[DFT (r2SCAN)] cubic MgNbCo2 (space group Fm-3m) (remark: other calculations of this phase find no net moment): magnetic moment = 1.03 μB per formula unit
[r²SCAN+rVV10] orthorhombic YBiIn2O6 (space group Pmn21): magnetic moment = 0.00 μB per formula unit
[DFT (r2SCAN)] trirutile-type magnesium tantalate: magnetic moment = 0.00 μB per formula unit
[SCAN+rVV10] Cr3Co5 (space group Cmmm) (remark: doubtful): magnetic moment = 11.06 μB per formula unit
[DFT (r2SCAN)] Mg4TiN4 (space group Cmcm): magnetic moment = 0.00 μB per formula unit
[DFT (PBEsol)] cubic Cs2RbCrF6 (space group Fm-3m): magnetic moment = 3.0 μB per formula unit
[DFT (r2SCAN)] orthorhombic zinc cyanamide (space group Fdd2): magnetic moment = 0.00 μB per formula unit
[MVS] triclinic C10H24Cu2N4O8 (space group P-1) (remark: not the ground state): magnetic moment = 0.00 μB per formula unit